First-principles data

With r2SCAN+rVV10, we obtain for CaCd2ZnSe4 (I-4) a lattice thermal conductivity along the a axis at 300 K from the Boltzmann transport equation with r2SCAN of 2.11 W m⁻¹ K⁻¹, a κL along b at 300 K (r2SCAN, phonon BTE) of 2.11 W m⁻¹ K⁻¹, a lattice contribution to the c-axis thermal conductivity at 300 K from Boltzmann transport theory at the r2SCAN level of 1.63 W m⁻¹ K⁻¹, a Λ50 at 300 K (phonon BTE, r2SCAN) of 28.0 nm, a r2SCAN-BTE orientationally averaged lattice thermal conductivity at 300 K in the isotopically pure limit of 1.96 W m⁻¹ K⁻¹ and a four-phonon (4ph) share of scattering among the phonons responsible for heat transport at 300 K from the Peierls–Boltzmann equation in r2SCAN of 17.0 %.
Calculations on Ba3 O9 Sc2 W1 (No. 164) with DFT (r2SCAN) yield a lattice thermal conductivity along the a axis at 300 K from the Boltzmann transport equation with r2SCAN of 5.12 W m⁻¹ K⁻¹, a κL along b at 300 K (r2SCAN, phonon BTE) of 5.12 W m⁻¹ K⁻¹, a lattice contribution to the c-axis thermal conductivity at 300 K from Boltzmann transport theory at the r2SCAN level of 5.29 W m⁻¹ K⁻¹, a Λ50 at 300 K (phonon BTE, r2SCAN) of 24.1 nm, a r2SCAN-BTE orientationally averaged lattice thermal conductivity at 300 K in the isotopically pure limit of 5.19 W m⁻¹ K⁻¹ and a four-phonon (4ph) share of scattering among the phonons responsible for heat transport at 300 K from the Peierls–Boltzmann equation in r2SCAN of 8.2 %.
Calculations on LaMoN3 (C2/c) with DFT (r2SCAN) yield a lattice thermal conductivity along the a axis at 300 K from the Boltzmann transport equation with r2SCAN of 3.11 W m⁻¹ K⁻¹, a κL along b at 300 K (r2SCAN, phonon BTE) of 2.76 W m⁻¹ K⁻¹, a lattice contribution to the c-axis thermal conductivity at 300 K from Boltzmann transport theory at the r2SCAN level of 4.59 W m⁻¹ K⁻¹, a Λ50 at 300 K (phonon BTE, r2SCAN) of 16.0 nm, a r2SCAN-BTE orientationally averaged lattice thermal conductivity at 300 K in the isotopically pure limit of 3.59 W m⁻¹ K⁻¹ and a four-phonon (4ph) share of scattering among the phonons responsible for heat transport at 300 K from the Peierls–Boltzmann equation in r2SCAN of 5.0 %.
Calculations on Ge1 Hf1 Te4 (No. 36) with r2SCAN+rVV10 yield a lattice thermal conductivity along the a axis at 300 K from the Boltzmann transport equation with r2SCAN of 6.37 W m⁻¹ K⁻¹, a κL along b at 300 K (r2SCAN, phonon BTE) of 0.96 W m⁻¹ K⁻¹, a lattice contribution to the c-axis thermal conductivity at 300 K from Boltzmann transport theory at the r2SCAN level of 2.49 W m⁻¹ K⁻¹, a Λ50 at 300 K (phonon BTE, r2SCAN) of 44.2 nm, a r2SCAN-BTE orientationally averaged lattice thermal conductivity at 300 K in the isotopically pure limit of 3.33 W m⁻¹ K⁻¹ and a four-phonon (4ph) share of scattering among the phonons responsible for heat transport at 300 K from the Peierls–Boltzmann equation in r2SCAN of 4.0 %.